Pa3TiSb5 in P6_3/mcm; r²SCAN+rVV10; magnetic moment per formula unit: 4.72 μB
Nd2CuO4 in I4/mmm; PBEsol+U (remark: other calculations of this phase find no net moment); magnetic moment per formula unit: 5.75 μB